beta-LiAg (#221); PBEsol, harmonic; ratio of the lowest phonon gap's upper edge to its lower (1 if there is no gap) by PBEsol: 3.1; zero-point energy by PBEsol: 39.0 meV per atom; vibrational entropy at 298 K by PBEsol: 68.0 J/(mol K); harmonic heat capacity at 298 K by PBEsol: 44.4 J/(mol K)
Cs₂Pb₂ClF₅ (#44); PBEsol, harmonic; ratio of the lowest phonon gap's upper edge to its lower (1 if there is no gap) by PBEsol: 1; zero-point energy by PBEsol: 22.1 meV per atom; vibrational entropy at 298 K by PBEsol: 451 J/(mol K)
Pb₃SnTe₄ (#166); PBEsol, harmonic; ratio of the lowest phonon gap's upper edge to its lower (1 if there is no gap) by PBEsol: 1; zero-point energy by PBEsol: 13.4 meV per atom; vibrational entropy at 298 K by PBEsol: 424.0 J/(mol K)
rhombohedral BaTiO₃ (#160); PBEsol, harmonic; ratio of the lowest phonon gap's upper edge to its lower (1 if there is no gap) by PBEsol: 1.11; zero-point energy by PBEsol: 58.1 meV per atom; vibrational entropy at 298 K by PBEsol: 108.0 J/(mol K); vs experiment: BaTiO3 (P4mm): standard entropy = 107.9 J/(mol K) (298 K)